Computed values

stranskiite (CuZn₂(AsO₄)₂) | hybrid DFT (HSE06) | thermal-conductivity-weighted median phonon mean free path at room temperature from HSE06 BTE calculations 37.7 nm | 4ph share of the total scattering rate of heat-carrying phonons at room temperature (HSE06 phonon BTE) 8.6 %